DFT results

MgZnO2 [Cmmm] by PBE -> unit cell volume 204.5 Å³, number of formula units Z 4, volume per atom 12.78 Å³
cubic tantalum(II) oxide [Pm-3m, no. 221] by r2SCAN+rVV10 -> volume of the conventional unit cell (6 atoms) 74.04 Å³
Mg2NiSe4 [Imma] by PET-OMAD-S (machine-learned potential) -> volume of the conventional unit cell (28 atoms) 607.5 Å³
monoclinic Sn5GeSiC3 [Cm, no. 8] by HSE06 -> unit cell volume 399.8 Å³, number of atoms in the cell 20
hexagonal Pt6GeGa2 [P-6, no. 174] by r2SCAN -> volume of the conventional unit cell (9 atoms) 138.8 Å³
Mn2Pd3Au3 [Pmmm] by SOGGA11 -> cell volume V 128.5 Å³, number of formula units Z 1
GaAl4PAs4 [Cm] by r2SCAN -> volume of the unit cell (20 atoms) 447.2 Å³
Ba2SrS3 [P-3m1] by HSE06 -> unit cell volume 186.2 Å³, number of atoms in the cell 6
TlGaTe2 [I4/mcm] by r2SCAN -> volume of the conventional unit cell (16 atoms) 508.1 Å³
monoclinic Ba5Zn2B4O12F2 [C2/c, no. 15] by r2SCAN -> unit-cell volume 1450 Å³, number of atoms in the cell 100
Cs2PbI2Br2 [I4/mmm] by r2SCAN+rVV10 -> unit cell volume (14 atoms) 651.7 Å³, volume per atom 46.55 Å³
tetragonal yttrium vanadate [I4_1/amd, no. 141] by SevenNet-l3i5 (machine-learned potential) -> volume of the unit cell 332.5 Å³, number of formula units Z 4, volume per atom 13.85 Å³
tetragonal CuCa15O16 [I-4m2, no. 119] by r2SCAN0 -> unit cell volume (64 atoms) 831.4 Å³, volume per atom 12.99 Å³
monoclinic Ga5Sc4Si3 [Cm, no. 8] by r2SCAN+D3(BJ) -> unit-cell volume 415.8 Å³, number of formula units Z 2
orthorhombic Al6NiPtTi4 [Imm2, no. 44] by r2SCAN -> conventional cell volume (24 atoms) 361.2 Å³
cubic U3CaCs4O12 [Im-3m, no. 229] by r2SCAN -> volume of the unit cell 686.8 Å³, number of atoms in the cell 40
LiV2O5 [Pnma] by r2SCAN+U -> conventional cell volume 370.2 Å³, number of formula units Z 4
monoclinic lithium metaborate [C2, no. 5] by r2SCAN -> unit cell volume (24 atoms) 191.3 Å³, volume per atom 7.970 Å³
In2GaBP4 [I-42m] by HSE06 -> conventional cell volume (Z = 2) 322.0 Å³
tetragonal lanthanum oxytelluride [I4/mmm, no. 139] by r2SCAN+rVV10 -> conventional cell volume 221.2 Å³, number of atoms in the cell 10
trigonal AlGaPSb [P3m1, no. 156] by PBEsol -> conventional cell volume 96.91 Å³, number of formula units Z 1
orthorhombic Li2AuCl3 [Cmcm, no. 63] by revPBE+D3 -> volume of the unit cell (Z = 4) 449.8 Å³
rhombohedral Nb3Ta2C5 [R-3m, no. 166] by PET-OMAD-S (machine-learned potential) -> unit-cell volume (hexagonal axes) 330.0 Å³, number of formula units Z 3
BiScO4 [P2/c] by r2SCAN -> unit cell volume (12 atoms) 151.6 Å³